Simulation summary

the cubic Y2O3(110)/monoclinic InTaO4(110) interface was studied in r2SCAN+rVV10, where its interfacial work of separation equals 2.80 J/m^2, its smallest cross-interface atomic separation equals 1.98 Å and its interfacial dipole equals -1.75 eV.

The (10-10) facet of trigonal Sr3Cu2Zn2As4 (#164) (terminated by a half layer of Sr over CuZnAs2) was studied in r²SCAN, where its direction-averaged surface stress (tensile positive) equals -0.2 N/m.

Within r2SCAN+U, triclinic MnIn2F6 (#2) (at 300 K) is found to have a percentage ratio of third-order to harmonic forces under classical thermal sampling of 22, a percentage contribution of four-phonon processes to the scattering of heat-carrying phonons of 12 and a wave-like tunneling share of κ_L in percent of 25.

Within r²SCAN, LaNi6Sn6 (Immm) is found to have a bare conduction-electron plasma energy E_p of 3.02 eV, a smallest principal value of unscreened ħω_p of 2.54 eV, a lowest plasmon excitation energy of 15.14 eV, an absorptance averaged over the solar spectrum in the opaque limit of 46 %, a visible light transmittance of a 10 nm film of 25 % and a width of the hyperbolic region of 0.00 eV.

Ba2Y3Si2O8F5 (Pba2) was studied in r²SCAN, where its B/G ratio equals 2.15, its P-wave velocity V_P equals 5.76 km/s, its shear wave velocity equals 3.09 km/s, its average elastic wave velocity v_m equals 3.45 km/s, its Debye characteristic temperature equals 423 K and its minimum phonon thermal conductivity equals 1.1 W m-1 K-1.

Within r²SCAN, YMn2B2 (I4/mmm) is found to have a K_0 of 123 GPa.

tetragonal ZrRh5As (#123) was studied in r²SCAN, where its size of the As NMR quadrupolar coupling C_Q equals 36.3 MHz and its max. NQR freq. (As) equals 18.2 MHz.

RbSH (R3m) was studied in r2SCAN+SOC, where its electronic band gap at the r2SCAN+SOC level equals 3.69 eV.

Within r²SCAN, ilmenite-type CaSnO3 is found to have an average electron effective mass of 0.40 m_0.

Within r²SCAN, monoclinic Li4LuSc3C2O4 (#12) is found to have a formation energy per atom of -2.03 eV atom⁻¹.

monoclinic AgP2 (#14) was studied in r²SCAN, where its B/G ratio equals 2.45, its P-wave velocity V_P equals 4.74 km/s, its shear wave velocity equals 2.44 km/s, its average elastic wave velocity v_m equals 2.73 km/s, its Debye characteristic temperature equals 305 K and its minimum phonon thermal conductivity equals 0.75 W m-1 K-1.

Within r2SCAN+rVV10 shifted to the HSE06 gap, triclinic C22H8F14N2O4 (#2) is found to have a long-wavelength limit of the optical refractive index n_∞ of 1.76, a clamped-ion dielectric permittivity ε(∞) of 3.11, a n(589 nm) of 1.87, a long-wavelength refractive-index anisotropy of 0.428, a Δn at 589 nm of 0.617 and an Abbe coefficient of 5.8.